r2SCAN predicts that LaTa4Ge2 in Cmmm has an elastic constant C11 of 220 GPa, an elastic constant C12 of 101 GPa, an elastic constant C13 of 138 GPa, an elastic constant C22 of 239 GPa, an elastic constant C23 of 77.3 GPa and an elastic constant C33 of 177 GPa.
r2SCAN+U gives Li3NiIn2O6 in C2/m an absolute value of eQV_zz/h at the indium nucleus of 104 MHz and a highest ν_NQR(In) of 16.0 MHz.
r2SCAN + spin-orbit coupling predicts that orthorhombic CaGe3S4 in Cmcm, #63 (remark: The undoped crystal's own electrons and holes change the coefficient by 10 μV/K or more up to 10¹⁸ per cm³ at 900 K, and the second set's often at heavier doping and lower temperature too. Those values hang on the gap, and on giving electrons and holes the same relaxation time. r2SCAN usually makes a gap too narrow. HSE06 gives these bands a gap of 1.10 eV) has an equilibrium electron-hole pair density of the undoped crystal at 600 K of 9.6e+15 cm^-3 and an equilibrium electron-hole pair density of the undoped crystal at 900 K of 2.8e+17 cm^-3.
HSE06 predicts that CuAgBi2O4 in C2/m has a density ρ of 7.549 g/cm^3, an average nearest-neighbour interatomic distance of 1.986 angstrom, a lattice constant a of 11.68 angstrom, a b of 3.559 angstrom, a cell length c of 6.950 angstrom and an interaxial angle β in the conventional cell of 95.61 degrees.
PET-OMat-S (machine-learned potential) gives rhombohedral Ti4Co3 in R-3, #148 an elastic stiffness constant C44 of 43.94 GPa, a VRH Poisson's ratio of 0.354, a polycrystalline longitudinal sound velocity of 5.670 km/s, an aggregate shear-wave velocity VS of 2.693 km/s and a Debye temperature from elastic constants of 377.9 K.
r2SCAN+rVV10 gives monoclinic CsGeClF2 in P2_1/m, #11 a cesium electric field gradient (Vzz) of 4.21 ×10²¹ V/m², an electric field gradient asymmetry η at the cesium nucleus of 0.06, an absolute value of eQV_zz/h at the cesium nucleus of 0.349 MHz, a highest ν_NQR(Cs) of 0.075 MHz, a germanium electric field gradient (Vzz) of -17.2 ×10²¹ V/m² and an electric field gradient asymmetry η at the germanium nucleus of 0.25.
r2SCAN gives tetragonal NbS in I4_1md, #109 a CIELAB lightness L* of 76, an a* of -7, a colour coordinate b* of 0.00 and a CIELAB chroma C* of 7.
r2SCAN+rVV10 predicts that C8H22Al2F2N2O8P2 in P-1 has an energy above the ground-state hull of 66 meV atom⁻¹, a cohesive energy of 4.57 eV per atom and a density ρ of 1.69 g/cm^3.
r2SCAN+U predicts that LaMnCrO6 in P-31c has a valence band edge splitting ΔEv between spin channels of 0.85 eV and an opposite-spin CBM relative to the overall CBM of 1.29 eV.
r2SCAN predicts that orthorhombic Fe2CoRh in Pmma, #51 has a maximum on-site magnetic moment of 3.32 μ_B, a magnetization of 2.16 T, an absolute value of the spin polarization at EF of 59 % and an energetic preference for ferromagnetism over the lowest-lying alternative ordering of 63 meV per magnetic atom.
r2SCAN predicts that tetragonal HgIn8 in I4/mmm, #139 has a mercury 5d density of states at the Fermi energy per eV per mercury atom of 0.020, an indium 5s density of states at the Fermi energy per eV per indium atom of 0.13 and an indium 5p density of states at the Fermi energy per eV per indium atom of 0.31.
a photodiode's simulation (drift-diffusion, with HSE06's gap and AMSET on r2SCAN's bands) predicts that tetragonal MgGa2SnAs4 in I-4, #82 (wavelength: 1000, thickness: 2500, diameter: 30, bias: 5, gap: HSE06, bands: semilocal) has a photodetector bandwidth of 31.12 GHz, a quantum efficiency at a wavelength of 1000 nm of 100 %, an efficiency-bandwidth product of 31.07 GHz and a saturation photocurrent density of 3828.4 A/cm².
r2SCAN+U gives tetragonal BaSr4Fe5O15 in P4/mmm, #123 an average on-site IFC (Ba) of 153 N/m, an average on-site IFC (Sr) of 100 N/m, an average on-site IFC (Fe) of 269 N/m and an average on-site IFC (O) of 110 N/m.
r2SCAN + spin-orbit coupling gives holes in hexagonal W3MoSe4S4 in P-6m2, #187 (remark: The undoped crystal's own electrons and holes change the coefficient by 10 μV/K or more up to 10¹⁹ per cm³ at 900 K, and the second set's often at heavier doping and lower temperature too. Those values hang on the gap, and on giving electrons and holes the same relaxation time. r2SCAN usually makes a gap too narrow. HSE06 gives these bands a gap of 0.95 eV) a Seebeck coefficient at room temperature and a carrier concentration of 1e+18 cm⁻³ of 425 μV/K, a Seebeck coefficient at room temperature and a carrier concentration of 1e+19 cm⁻³ of 230 μV/K, a Seebeck coefficient at room temperature and a carrier concentration of 1e+20 cm⁻³ of 86 μV/K and a Seebeck coefficient at room temperature and a carrier concentration of 1e+21 cm⁻³ of 30 μV/K.
r2SCAN+rVV10 predicts that monoclinic Mg2La2CuAgP4 in Cm, #8 has a cell volume per atom of 21.2 Å3/atom.
r2SCAN+rVV10 predicts that the P6_3mc aluminum nitride (11-20)/P4_2/mnm molybdenum dioxide (100) interface (remark: this method missed its lab check) has an electronic contribution to the film's out-of-plane dielectric constant of 4.20.